Computed values

[DFT-r2SCAN] SnCd6Se5Te2 [R3m]: volume of the conventional unit cell (hexagonal axes) = 1329 Å³, number of atoms in the cell = 42
[DFT-PBEsol] tetragonal AuHg₂GaS₄ [I4̄2m]: volume of the conventional unit cell (16 atoms) = 373.0 Å³
[PET-OMAD-S (machine-learned potential)] Be4CdS5 [I-4m2]: volume of the conventional unit cell (Z = 2) = 318.9 Å³
[DFT-r2SCAN] trigonal Ba₂Zn₂O₂TeSe [P3m1]: volume of the conventional unit cell = 195.6 Å³, number of atoms in the cell = 8, volume per atom = 24.45 Å³
[EAM (force field)] cubic CoCu₃ [Fm3̄m]: volume of the conventional unit cell = 195.3 Å³, number of atoms in the cell = 16
[DFT-PBEsol] trigonal ordered Hg₀.₅Zn₀.₅Te [P3m1]: volume of the conventional unit cell (4 atoms) = 124.7 Å³
[PET-OMat-S+D3(BJ) (machine-learned potential)] orthorhombic Cd₂MgS₂Te [Imm2]: volume of the conventional unit cell = 326.5 Å³, number of atoms in the cell = 12
[DFT-PBE] orthorhombic Li₂PdS₂ [Immm]: volume of the conventional unit cell (Z = 2) = 184.8 Å³
[DFT-r2SCAN] MgTi2B6 [P6/mmm]: volume of the conventional unit cell (9 atoms) = 79.11 Å³, volume per atom = 8.790 Å³
[MACE-MPA-0 (machine-learned potential)] Rh3PtAl4 [P4/mmm]: volume of the conventional unit cell = 110.3 Å³, number of formula units Z = 1
[WC] cubic Be₃HgTe₄ [P4̄3m]: volume of the conventional unit cell (Z = 1) = 200.1 Å³, volume per atom = 25.01 Å³
[B3LYP] alpha-CdIn₂Se₄: volume of the conventional unit cell (Z = 1) = 219.4 Å³
[PET-OMat-S+D3(BJ) (machine-learned potential)] orthorhombic ZnGeAs₂ [Pna2₁]: volume of the conventional unit cell (Z = 4) = 361.7 Å³
[DFT-HSE06] orthorhombic ZrRuRhZn [Pmmm]: volume of the conventional unit cell (4 atoms) = 60.50 Å³
[SevenNet-0 (machine-learned potential)] AgAu2Bi [F-43m]: volume of the conventional unit cell (Z = 4) = 337.4 Å³
[DFT-PBE] cubic TlBF₄ [F4̄3m]: volume of the conventional unit cell = 439.4 Å³, number of formula units Z = 4, volume per atom = 18.31 Å³